formula; symmetry; case; theory; result
ZnTaN2; P63mc; -; r²SCAN; "crystal density 10.18 g/cc; signed distance to the hull of all other phases (positive above) 198 meV per atom; cohesive energy 5.45 eV/atom; density of states at the Fermi energy 0.45 per eV per atom"
V3Ni5; Cmmm; -; r²SCAN; net magnetization 0.0 μ_B/atom
rhombohedral Y3IrO6; R-3, #148; -; Boltzmann equation in r²SCAN; "fractional contribution of intermode tunnelling to κph at room temperature from the phonon Boltzmann equation in r2SCAN 4.97 %; κL,max/κL,min at room temperature (r2SCAN, BTE) 1.45; lattice thermal conductivity along the least conductive direction at room temperature (BTE, r2SCAN) 6.56 W/m·K; r2SCAN average phonon linewidth-to-frequency ratio at room temperature 1.4 %; average κL (r2SCAN, 300 K) 8.52 W/m·K"
Ge(SeO3)2; P21/c; Ge vacancy, in the growth that favours it most; r²SCAN with HSE06 band edges; "E_form at the VBM (q = -2) 11.25 eV; E_form at the VBM (q = -3) 14.06 eV; E_form at the VBM (q = -4) 17.87 eV"